compound & space group & theory & result \\
\hline
KPN2 & #227 & GAM & unit cell volume 412.8 Å³; number of formula units Z 8; volume per atom 12.90 Å³ \\
AgCu$_4$CoSn$_2$ & #25 & SevenNet-l3i5 (machine-learned potential) & unit cell volume 119.4 Å³; number of atoms in the cell 8; volume per atom 14.93 Å³ \\
MgCdTe$_2$ & #8 & LDA & unit cell volume (16 atoms) 533.1 Å³ \\
Cs2Zr7CI18 & R-3 & r²SCAN+rVV10 & unit cell volume (hexagonal axes) 2949 Å³; number of formula units Z 3 \\